Formula, Symmetry, Functional, Remark, Bulk over shear modulus, Longitudinal sound speed [km/s], Transverse sound speed [km/s], Mean sound speed [km/s], Debye temperature [K], Minimum lattice thermal conductivity [W/(m K)]
Pt2Au3, R-3m, r2SCAN, "metallic, and in good metals electrons carry most of the heat", 4.89, 3.58, 1.44, 1.63, 190, 0.55
FeTe3O7Cl, P2_1/c, r2SCAN+U+rVV10, -, 1.77, 3.77, 2.14, 2.38, 278, 0.69